Computed values

## TaSeS in P2$_1$/m
r²SCAN results
magnetic moment: 0.00 μB/formula unit

## Mn$_4$FeIr in P4mm
r²SCAN results
magnetic moment: 3.03 μB/formula unit

## La$_2$NbAg in P4/nmm
r²SCAN results
remark: the magnetic order is undecided
magnetic moment: 0.61 μB/formula unit

## LiZn$_2$AlO$_4$ in Pmn2$_1$
HSE06 results
magnetic moment: 0.00 μB/formula unit

## TiAg in Pmma
r²SCAN+rVV10 results
remark: another spin order may be lower
magnetic moment: 1.29 μB/formula unit

## TmTa$_2$Fe$_9$ in R-3m
r²SCAN results
remark: 4f moments left out
magnetic moment: 18.33 μB/formula unit

## Ti3Ru2Pb2 in I4/mmm
r²SCAN results
remark: the magnetic order is undecided
magnetic moment: 1.35 μB/formula unit

## PbGe$_8$Si$_7$S$_{32}$ in P-4
r²SCANh results
magnetic moment: 0.00 μB/formula unit

## Sc$_{31}$As$_{10}$S$_{30}$ in P1
r²SCAN+rVV10 results
magnetic moment: 0.00 μB/formula unit

## NiGaSnSiO6 in R3
BLYP results
remark: another spin order may be lower
magnetic moment: 1.81 μB/formula unit

## RuNiCu in P4mm
r²SCAN results
remark: another spin order may be lower
magnetic moment: 1.21 μB/formula unit

## MgZnS$_2$ in P-4m2
r²SCAN results
magnetic moment: 0.00 μB/formula unit

## CoAuSnSe$_3$ in Cmcm
r²SCAN results
magnetic moment: 0.00 μB/formula unit

## InVS₂Se₂ in P3m1, No. 156
LDA results
remark: another spin order may be lower
magnetic moment: 0.66 μB/formula unit

## Pd$_3$Cu in I4/mmm
r²SCAN results
magnetic moment: 0.66 μB/formula unit

## CuCoRhF$_6$ in P312
PBEsol results
remark: another spin order may be lower
magnetic moment: 3.00 μB/formula unit

## Mg11RuW12O48 in P2
r²SCANh results
magnetic moment: 0.00 μB/formula unit

## Ni$_4$PtGaP in P4/mmm
r²SCAN results
magnetic moment: 0.00 μB/formula unit

## ZrVGe$_2$ in P2$_1$/m
r²SCAN results
magnetic moment: 0.00 μB/formula unit

## Sr$_3$Th$_3$NpN$_8$ in R-3m
r²SCAN results
magnetic moment: 0.00 μB/formula unit

## CrVO$_3$ in P1
r²SCAN+U results
remark: the magnetic order is undecided
magnetic moment: 1.0 μB/formula unit

## LaCoPO in P4/nmm
PBEsol results
magnetic moment: 0.55 μB/formula unit

## Fe7Ge3 in C2/m
r²SCAN results
magnetic moment: 18.44 μB/formula unit

## Nb$_6$SiSb in Pm-3
r²SCAN results
magnetic moment: 0.00 μB/formula unit